r2SCAN with HSE06 band edges gives Se vacancy in MgZn7Se8 [F-43m] (site 16e at 0.63 0.63 0.63, in the growth that favours it most) (remark: further charges may be stable) a formation energy with the Fermi level at midgap of 1.74 eV.
r2SCAN gives orthorhombic OsSr₂RbO₅ [Immm, orthorhombic] a maximum spin moment within an atomic sphere of 1.22 Bohr magnetons.
HSE06 + SOC predicts that hole carriers in rhombohedral NbCu₃SeS₃ [R3m, rhombohedral] has a peak thermoelectric power factor per relaxation time at 300 K for a thermopower magnitude of 100 μV/K or more of 11 ×10¹⁰ W/(m K² s).
r2SCAN predicts that the (112) surface of Ga2Te [P42/ncm] (remark: may be polar) has a surface energy of 0.5 J m⁻².
r2SCAN predicts that rhombohedral Zr₅C₃N₂ [R3̄m, rhombohedral] has a shear elastic modulus of 181 GPa and a Young's modulus E of 435 GPa.
HSE06 + SOC predicts that the interface of Si with Si₁₋ₓGeₓ (x = 0.34375), coherently strained to (110)-oriented Si has a conduction band offset ΔEc (positive if lower in Si) of 0.084 eV, a valence band offset ΔEv (positive if lower in Si₀.₆₅₆₂₅Ge₀.₃₄₃₇₅) of -0.376 eV, a computed bandgap of Si of 1.123 eV and a computed bandgap of Si₀.₆₅₆₂₅Ge₀.₃₄₃₇₅ of 0.831 eV.
r2SCAN predicts that orthorhombic Pt₃Pd₃V₂ [Pmmm, orthorhombic] has a mean atomic volume of 15 Å³/atom.
HSE06+D3 predicts that C18H12N4 [P-1] (+3% biaxial strain in the (001) plane, other dimensions held) (remark: doubtful) has a direction-averaged hole mass mh (harmonic mean) of 1.237 m0.